DFT results

DFT (PBEsol) gives Ti3AsSe3 (space group P63/m) a unit cell volume (14 atoms) of 293.1 Å³.
r2SCAN meta-GGA gives TiZn6 (space group R-3m) a unit cell volume (hexagonal axes) of 317.9 Å³ and a number of formula units Z of 3.
MACE-MPA-0 (machine-learned potential) gives trigonal GaBN2 (space group P3m1, trigonal) a unit cell volume of 34.80 Å³, a number of formula units Z of 1 and a volume per atom of 8.700 Å³.
DFT (PBEsol) gives tetragonal RhCo3 (space group P4/mmm, tetragonal) a unit cell volume (4 atoms) of 45.28 Å³.
DFT-LDA predicts that rhombohedral AlBAs2 (space group R3m, rhombohedral) has a unit cell volume (hexagonal axes) of 215.8 Å³ and a number of formula units Z of 3.
PET-OMat-S (machine-learned potential) gives orthorhombic MgCd2ZnO4 (space group Amm2, orthorhombic) a unit cell volume of 232.2 Å³, a number of formula units Z of 2 and a volume per atom of 14.51 Å³.
DFT (PBEsol) predicts that orthorhombic Ti4CN3 (space group Cmmm, orthorhombic) has a unit cell volume (16 atoms) of 151.0 Å³ and a volume per atom of 9.437 Å³.
r2SCAN+U gives FrNiAlF6 (space group Imma) a unit cell volume of 519.1 Å³ and a number of atoms in the cell of 36.
rigid-ion Morse (force field) gives cubic CaSrTi2O6 (space group Fm-3m, cubic) a unit cell volume of 469.7 Å³ and a number of atoms in the cell of 40.
PET-OMAD-S (machine-learned potential) predicts that Mg2RhSi (space group P63/mmc) has a unit cell volume of 131.4 Å³ and a number of formula units Z of 2.
r2SCAN meta-GGA gives monoclinic Ni4GeSi3 (space group P2_1/m, monoclinic) a unit cell volume of 196.0 Å³ and a number of formula units Z of 2.
PET-OMat-S (machine-learned potential) predicts that CuIrS2 (space group R-3m) has a unit cell volume (hexagonal axes) of 224.9 Å³ and a number of atoms in the cell of 12.
DFT (PBEsol) predicts that YAgO2 (space group P2/m) has a unit cell volume (8 atoms) of 121.1 Å³ and a volume per atom of 15.13 Å³.
PBEsol+D3(BJ) gives monoclinic Cs3Mg3BrCl8 (space group Cm, monoclinic) a unit cell volume (30 atoms) of 779.6 Å³.
r2SCAN meta-GGA predicts that Ca2Cu4Zn3Al (space group P-4m2) has a unit cell volume of 173.4 Å³, a number of atoms in the cell of 10 and a volume per atom of 17.34 Å³.
r2SCAN meta-GGA predicts that monoclinic NbO(AsO4) (space group P2_1/c, monoclinic) has a unit cell volume of 841.1 Å³ and a number of atoms in the cell of 56.
DFT (PBEsol) gives tetragonal Ni4BiSn2Sb (space group I4/mmm, tetragonal) a unit cell volume of 286.1 Å³ and a number of atoms in the cell of 16.
DFT (PBEsol) gives Co2Ni3Ru3 (space group Immm) a unit cell volume (Z = 2) of 183.9 Å³ and a volume per atom of 11.49 Å³.
SevenNet-0 (machine-learned potential) gives tetragonal Cs2Ca2SbBi (space group P4mm, tetragonal) (remark: doubtful: it relaxed to a cell whose proportions differ from the given one's by over 8%) a unit cell volume of 274.5 Å³ and a number of atoms in the cell of 6.
HSE06 hybrid DFT predicts that AuBe5-type LuCu5 has a unit cell volume (Z = 4) of 345.4 Å³.
r2SCAN+rVV10 predicts that orthorhombic AlOCl (space group Pmmn, orthorhombic) has a unit cell volume (Z = 2) of 88.38 Å³.
r2SCAN+D3(BJ) gives orthorhombic KLi2SbSe2S2 (space group Fmm2, orthorhombic) a unit cell volume (32 atoms) of 796.3 Å³.
MACE-MPA-0 (machine-learned potential) predicts that hexagonal Cs2Mn3N2Se (space group P6/mmm, hexagonal) (remark: not the ground state) has a unit cell volume (8 atoms) of 236.9 Å³ and a volume per atom of 29.61 Å³.
DFT (PBEsol) predicts that hexagonal CuCN2 (space group P6_3/mmc, hexagonal) has a unit cell volume of 79.25 Å³ and a number of atoms in the cell of 8.